Simulation summary

Ba2AuP (R-3m)
functional: WC
formation enthalpy: -0.84 eV per atom